DFT results

Be1 Mg1 P4 Pb1 Sn1 (I-4)
functional: PET-OMAD-S+D3(BJ) (machine-learned potential)
unit cell volume: 349.9 Å³
number of formula units Z: 2

InGaN2 (R-3m)
functional: vdW-DF-C09
unit cell volume (hexagonal axes, 12 atoms): 134.9 Å³
volume per atom: 11.24 Å³

Ni2 W1 (Immm)
functional: SevenNet-0 (machine-learned potential)
cell volume V (6 atoms): 74.90 Å³

Sr4Al5Ga (Amm2)
functional: PET-OMAD-S (machine-learned potential)
unit-cell volume: 570.9 Å³
number of formula units Z: 2
volume per atom: 28.54 Å³

Al1 O3 Rh1 (P6<sub>3</sub>/mmc)
functional: r2SCAN
unit cell volume: 98.80 Å³
number of formula units Z: 2

B2 Be1 C2 (Cc)
functional: HSE06
unit-cell volume: 156.2 Å³
number of atoms in the cell: 20

Fe1 Mg2 Sc6 (Amm2)
functional: r2SCAN
cell volume V (18 atoms): 416.9 Å³
volume per atom: 23.16 Å³

Br5 Li1 Na2 Tl2 (C2/m)
functional: r2SCAN
volume of the conventional unit cell: 597.6 Å³
number of formula units Z: 2
volume per atom: 29.88 Å³

Li1 Mg1 O4 V1 (Cmcm)
functional: r²SCAN+rVV10
cell volume (28 atoms): 296.5 Å³
volume per atom: 10.59 Å³

Al1 In3 La3 Mg2 Y3 (Imm2)
functional: PBEsol
volume of the unit cell: 651.7 Å³
number of atoms in the cell: 24

Cs2AgInBr5Cl (I4mm)
functional: PBEsol
cell volume: 635.0 Å³
number of formula units Z: 2
volume per atom: 31.75 Å³

Al1 Ga2 (Fd-3m)
functional: MS-B86bl
unit cell volume: 426.9 Å³
number of formula units Z: 8

Al4 As7 B3 (R3m)
functional: r2SCAN
unit cell volume (hexagonal axes, Z = 3): 797.4 Å³
volume per atom: 18.99 Å³

Au2InPd2Sb (P-4m2)
functional: r2SCAN
unit cell volume: 124.4 Å³
number of formula units Z: 1

AuAgBi4 (P4/mmm)
functional: HSE06
unit-cell volume (6 atoms): 173.3 Å³

Cl6 Ni1 Rb2 (P6<sub>3</sub>mc)
functional: r²SCAN+rVV10
unit-cell volume (Z = 2): 448.9 Å³
volume per atom: 24.94 Å³

Ge1 Pt4 Si3 (Cmc2<sub>1</sub>)
functional: AM05
volume of the unit cell: 484.0 Å³
number of formula units Z: 4

As2 Na1 Sn2 (R-3m)
functional: LDA
conventional cell volume (hexagonal axes, Z = 3): 373.4 Å³
volume per atom: 24.89 Å³

O2 S1 Se1 Sr2 (R3m)
functional: AM05
unit-cell volume (hexagonal axes, Z = 3): 392.2 Å³
volume per atom: 21.79 Å³

Cd4 Hg1 Se1 Te4 (P1)
functional: LDA
unit-cell volume (10 atoms): 314.2 Å³

Al1 B4 Ta1 (P6/mmm)
functional: MS-PBEl
volume of the unit cell (6 atoms): 53.55 Å³
volume per atom: 8.925 Å³

w-BN (P63mc)
functional: r²SCAN+rVV10
unit cell volume (4 atoms): 23.60 Å³

HoMg (Pm-3m)
functional: r2SCAN
cell volume V: 53.84 Å³
number of formula units Z: 1

Be16 Mg7 N15 (C2/m)
functional: r2SCAN
unit-cell volume (152 atoms): 1155 Å³